Formula, Space group, Theory, Result
lutetium yttrium fluoride LuYF₆, "P6̄, No. 174", r2SCAN meta-GGA, unit cell volume (Z = 1) 103.8 Å³
aluminum indium gallium oxide Al₂InGaO₆, "P6̄m2, No. 187", DFT (PBEsol), conventional cell volume 108.9 Å³; number of atoms in the cell 10
magnesite (MgCO₃), "R3̄c, No. 167", PET-OMat-S (machine-learned potential), "unit cell volume (hexagonal axes, Z = 6) 289.5 Å³"
Cs₂PtF₄Cl₂, "I4/mmm, No. 139", HSE06 hybrid DFT, unit cell volume (Z = 2) 439.5 Å³
Lu3Au5, P-62m, optB88-vdW, unit cell volume (8 atoms) 170.1 Å³
lead tantalum oxide PbTa₂O₆, "C2/m, No. 12", r2SCAN meta-GGA, cell volume V (18 atoms) 267.5 Å³; volume per atom 14.86 Å³
CdHgSSe, P3m1, DFT (PBE), cell volume 113.5 Å³; number of atoms in the cell 4
La₂AgP₂O, "C2/m, No. 12", DFT (PBEsol), volume of the unit cell 488.4 Å³; number of formula units Z 4
KCu5S3, P4/nbm, r2SCAN meta-GGA, unit cell volume 288.9 Å³; number of atoms in the cell 18
zirconium tin oxide ZrSnO₄, "I4̄m2, No. 119", r²SCAN+D3(BJ)-ATM, unit cell volume (Z = 2) 168.1 Å³; volume per atom 14.01 Å³
lanthanum scandium aluminum oxide LaSc₅Al₂O₁₂, "Cm, No. 8", r2SCAN meta-GGA, cell volume V (Z = 2) 468.8 Å³
La3Ir2Zn9, Immm, r2SCAN meta-GGA, volume of the conventional unit cell (Z = 2) 527.2 Å³